Computed values

With r²SCAN, we obtain for Cu₂GeS₃ in Cmc2₁ an elastic constant C44 of 27.9 GPa, an elastic constant C55 of 32.0 GPa and an elastic constant C66 of 35.7 GPa.
With r²SCAN, we obtain for Ba₂AgZn₄Si₃ in P4̄m2 an elastic constant C11 of 109 GPa, an elastic constant C12 of 30.7 GPa, an elastic constant C13 of 50.7 GPa, an elastic constant C33 of 93.1 GPa, an elastic constant C44 of 30.1 GPa and an elastic constant C66 of 31.1 GPa.
With r²SCAN+rVV10, we obtain for SrLa₂Te₃ in Immm an elastic constant C44 of 14.1 GPa, an elastic constant C55 of 61.7 GPa and an elastic constant C66 of 14.4 GPa.
Calculations on BOF in Cm with r²SCAN+rVV10 (remark: elastically unstable) yield an elastic constant C44 of 5.4 GPa, an elastic constant C55 of 13.3 GPa, an elastic constant C66 of -5.5 GPa, an elastic constant C15 of -2.0 GPa, an elastic constant C25 of 0.7 GPa and an elastic constant C35 of 0.2 GPa.
With r²SCAN+U, we obtain for Zn₂NiV₃O₈ in C2 an elastic constant C11 of 279 GPa, an elastic constant C12 of 135 GPa, an elastic constant C13 of 127 GPa, an elastic constant C22 of 281 GPa, an elastic constant C23 of 141 GPa and an elastic constant C33 of 303 GPa.
With r²SCAN+U, we obtain for K₆Na₂MnW₆O₂₄·12H₂O in R3̄m an elastic constant C11 of 60.2 GPa, an elastic constant C12 of 34.4 GPa, an elastic constant C13 of 24.4 GPa, an elastic constant C33 of 48.6 GPa, an elastic constant C44 of 10.6 GPa and an elastic constant C14 of 2.4 GPa.
Calculations on Sr8Bi5As in I-4 with r²SCAN+rVV10 yield an elastic constant C11 of 70.4 GPa, an elastic constant C12 of 15.6 GPa, an elastic constant C13 of 17.2 GPa, an elastic constant C33 of 62.6 GPa, an elastic constant C44 of 10.0 GPa and an elastic constant C66 of 15.7 GPa.
Calculations on MnNb₃(PO₄)₆ in P1 with r²SCAN+U yield an elastic constant C45 of -6.2 GPa, an elastic constant C46 of -24.4 GPa and an elastic constant C56 of 6.0 GPa.
With r²SCAN, we obtain for ZrPdAl in P6̄2c an elastic constant C11 of 227 GPa, an elastic constant C12 of 93.4 GPa, an elastic constant C13 of 124 GPa, an elastic constant C33 of 178 GPa and an elastic constant C44 of 82.5 GPa.
With r²SCAN, we obtain for Eu3Pd2 in R-3 an elastic constant C11 of 62.1 GPa, an elastic constant C12 of 26.9 GPa, an elastic constant C13 of 27.9 GPa, an elastic constant C33 of 64.7 GPa, an elastic constant C44 of 16.1 GPa and an elastic constant C14 of -2.3 GPa.
Calculations on BaZr(AsO₄)₂ in C2/m with r²SCAN yield an elastic constant C11 of 62.1 GPa, an elastic constant C12 of 39.1 GPa, an elastic constant C13 of 22.3 GPa, an elastic constant C22 of 163 GPa, an elastic constant C23 of 49.8 GPa and an elastic constant C33 of 100 GPa.
Calculations on Y₆Bi₂As₃Te in C2/m with r²SCAN+rVV10 yield an elastic constant C11 of 166 GPa, an elastic constant C12 of 24.9 GPa, an elastic constant C13 of 28.8 GPa, an elastic constant C22 of 132 GPa, an elastic constant C23 of 61.7 GPa and an elastic constant C33 of 129 GPa.